{"formula": "orthorhombic AuPb2", "sg": "Pnma, #62", "xc": "DFT (r2SCAN)", "unit cell volume (12 atoms) [Å³]": 343.0}
{"formula": "NiGe", "sg": "P6/mmm", "xc": "DFT-PBEsol", "unit cell volume [Å³]": 82.80, "number of formula units Z": 3}
{"formula": "hexagonal Mn5Si3", "xc": "vdW-DF3-opt2", "unit cell volume [Å³]": 180.5, "number of atoms in the cell": 16}
{"formula": "NbMo2Pt2Si6", "sg": "Cm", "xc": "DFT (r2SCAN)", "unit cell volume (22 atoms) [Å³]": 317.7}